1. Ba₂AlTaO₆ (P4/mmm): LAK volume of the unit cell 131.8 Å³, number of atoms in the cell 10